Compound & Symmetry & Theory & Result \\
\hline
Fe₂Co₂PdNi₃ & Pmm2, #25 & EAM (force field) & volume of the conventional unit cell (8 atoms) 93.95 Å³ \\
Cs₂RbTaS₂Se₂ & Fmm2, #42 & PBEsol & volume of the conventional unit cell (Z = 4) 1166 Å³ \\
Sr₂SnS₃ & C2/c, #15 & r²SCAN & volume of the conventional unit cell (Z = 4) 643.6 Å³; volume per atom 26.82 Å³ \\
K₂CuBi & Cmcm, #63 & r²SCAN & volume of the conventional unit cell (16 atoms) 545.4 Å³ \\